crystal; theory; remark; electronic dielectric constant; static permittivity εs
a-Ge39Si11S50; r²SCAN+rVV10; a learned potential made the glass; 9.14; 15.2
amorphous 88.9SnO2-11.1In2O3 (mol%); r²SCAN+rVV10; a learned potential made the glass; 4.31; 15.1
a-Si0.9B0.1O1.418N0.355; r²SCAN+rVV10; a learned potential made the glass; 2.34; 4.17
a-As7Se60S33; r²SCAN+rVV10; a learned potential made the glass; 6.06; 7.01
amorphous 48SnO2-34ZnO-18WO3 (mol%); r²SCAN+rVV10; a learned potential made the glass; 4.10; 14.8
amorphous 61.5SiO2-34.4MgO-4.2Al2O3 (mol%); r²SCAN+rVV10; a learned potential made the glass; 2.45; 6.21
amorphous 57.6In2O3-30.5MgO-11.9Al2O3 (mol%); r²SCAN+rVV10; a learned potential made the glass; 3.99; 14.2
a-As38In12Te50; r²SCAN+rVV10; a learned potential made the glass; 15.3; 25.1
a-SiO1.687N0.209; r²SCAN+rVV10; "a learned potential made the glass; the cells have voids"; 2.34; 4.29
a-Si15B17N38H30 (mass density 1.950 g cm⁻³); r²SCAN+rVV10; a learned potential made the glass; 3.27; 5.28
a-As27Ge5Se68; r²SCAN+rVV10; a learned potential made the glass; 7.31; 9.73
amorphous 53.8Al2O3-46.2SiO2 (mol%); r²SCAN+rVV10; a learned potential made the glass; 2.65; 8.41